{"compound": "SrRu₂O₆", "space_group": "P3̄1m", "method": "r2SCAN", "E_f [eV atom⁻¹]": -1.67}
{"compound": "Na₂ScSbSe₂S₂", "space_group": "P2/m", "method": "HSE06", "E_f [eV atom⁻¹]": -1.25}
{"compound": "PbMg₇PdSn₁₅O₄₀", "space_group": "Pm", "method": "HSE06", "E_f [eV atom⁻¹]": -1.79}
{"compound": "Mo₂BGa", "space_group": "P6₃/mmc", "method": "rev-vdW-DF2", "remark": "doubtful: it includes the strain energy of another functional's geometry", "E_f [eV atom⁻¹]": -0.25}
{"compound": "BaFeCl₄", "space_group": "I4₁22", "method": "r2SCAN+U+rVV10", "E_f [eV atom⁻¹]": -2.00}
{"compound": "CoFeB₂", "space_group": "Amm2", "method": "PBEsol", "E_f [eV atom⁻¹]": -0.45}
{"compound": "Nb₂B₃", "space_group": "Cmcm", "method": "PET-MAD-S 1.6 (machine-learned potential)", "E_f [eV atom⁻¹]": -0.84}
{"compound": "TaMoO₅", "space_group": "C2/c", "method": "r2SCAN+U", "E_f [eV atom⁻¹]": -2.53}
{"compound": "TaCoNi₂", "space_group": "Pmmn", "method": "PBEsol", "E_f [eV atom⁻¹]": -0.34}
{"compound": "CuBi₂F₈", "space_group": "C2/m", "method": "r2SCAN+rVV10", "E_f [eV atom⁻¹]": -2.40}
{"compound": "TaWVC₃", "space_group": "R3", "method": "HSE06", "E_f [eV atom⁻¹]": -0.16}
{"compound": "Cu₃PdO₆", "space_group": "P2/m", "method": "r2SCAN", "E_f [eV atom⁻¹]": -0.56}
{"compound": "AlSc₂CSn", "space_group": "P4/mmm", "method": "vdW-DF", "remark": "doubtful: it includes the strain energy of another functional's geometry", "E_f [eV atom⁻¹]": -0.56}
{"compound": "MoPt", "space_group": "P4/mmm", "method": "HSE06", "E_f [eV atom⁻¹]": -0.27}
{"compound": "SrZnInGa₂", "space_group": "Imm2", "method": "PBEsol", "E_f [eV atom⁻¹]": -0.38}
{"compound": "Ca₁₁Bi₂O₁₁", "space_group": "C2/m", "method": "rev-vdW-DF2", "E_f [eV atom⁻¹]": -2.88}
{"compound": "Sc₃Zn₂Al₃", "space_group": "Cmcm", "method": "r2SCAN", "E_f [eV atom⁻¹]": -0.44}
{"compound": "Sr₂AgZn", "space_group": "Fm3̄m", "method": "r2SCAN", "E_f [eV atom⁻¹]": -0.18}
{"compound": "Mg2AuGa8", "space_group": "P4/mmm", "method": "r2SCAN", "E_f [eV atom⁻¹]": -0.05}
{"compound": "Hg₃PdGa₂Al₃", "space_group": "P6̄2m", "method": "PBEsol", "E_f [eV atom⁻¹]": -0.09}
{"compound": "LaAuZn₂Ga", "space_group": "I4mm", "method": "HSE06", "remark": "doubtful: it includes the strain energy of another functional's geometry", "E_f [eV atom⁻¹]": -0.58}
{"compound": "ZnAl₂", "space_group": "Pnma", "method": "r2SCAN", "E_f [eV atom⁻¹]": 0.04}
{"compound": "Ca₂BiI", "space_group": "R3̄m", "method": "PET-MAD-S 1.6 (machine-learned potential)", "E_f [eV atom⁻¹]": -1.41}
{"compound": "C₁₅H₁₀BrClO", "space_group": "P1̄", "method": "r2SCAN+rVV10", "E_f [eV atom⁻¹]": -0.04}